With HSE06, we obtain for InTlCs2Te2 [Pm] a conventional cell volume (12 atoms) of 559.8 Å³.
With r2SCAN, we obtain for Zr5Ta3Co2Ni2 [Cm] a cell volume V (Z = 2) of 409.1 Å³.
Calculations on Mn2SiO5 [C2/c] with r2SCAN+U yield a cell volume V of 333.4 Å³ and a number of atoms in the cell of 32.
With r2SCAN+U+rVV10, we obtain for KNiAsCl6 [P312] a unit cell volume of 237.6 Å³ and a number of atoms in the cell of 9.
Calculations on AlSiS3 [C2/m] with HSE06+D3(BJ) yield a unit cell volume (20 atoms) of 386.3 Å³.
With PBEsol, we obtain for Nb6InSn [Pm-3] a volume of the unit cell of 145.3 Å³ and a number of atoms in the cell of 8.
With LDA, we obtain for Be2SrPAs [I4mm] a unit cell volume of 167.2 Å³, a number of formula units Z of 2 and a volume per atom of 16.72 Å³.
Calculations on Pb16PdTi15O48 [I4mm] with r2SCAN yield a unit-cell volume (160 atoms) of 2075 Å³.
With r2SCAN, we obtain for Li3PS4 [I-42m] a unit-cell volume of 312.6 Å³, a number of formula units Z of 2 and a volume per atom of 19.54 Å³.
Calculations on CuMn5P6O24 [P1] with r2SCAN+U yield a volume of the unit cell (36 atoms) of 427.0 Å³.
Calculations on CoFeZr4 [I422] with PBEsol yield a unit cell volume (12 atoms) of 214.6 Å³.
With LDA, we obtain for Cs2MgSnTe4 [I-42m] a unit cell volume (Z = 2) of 585.8 Å³.